Calculated properties

Within DFT-r2SCAN, K3NaAg2Te3 in Amm2 is found to have an average distance between Ag and its 12 nearest neighbours of 3.457 Å.